Calculated properties

According to a thermal average over PBEsol's bands (fitted to HSE06's), neodymia (space group #164) (carriers: electrons) has an electrons' conductivity mass on HSE06's bands of 0.807 mₑ.